DFT results

CuZn<sub>2</sub>GaTe<sub>4</sub> in I-42m; HSE06+D3; theoretical electronic band gap: 1.9 eV
Ga4GeAs2Se in I-42m; evGW@r²SCAN; theoretical electronic band gap: 1.6 eV